Computed values

Task: estimate the PBEsol result for Fe6Zn2CSe [P4/mmm].
Answer: volume of the unit cell (Z = 1) 132.0 Å³ and volume per atom 13.20 Å³